Calculations on Ag₃NbTe₂S₂ (space group Cmm2) with r²SCAN+rVV10 and r²SCAN yield a highest electromechanical coupling k² in the thickness-shear mode of 1.9 %, a maximum effective transverse piezoelectric coefficient e31,f of 0.12 C/m2 and a maximum energy harvesting figure of merit of 0.26 GPa.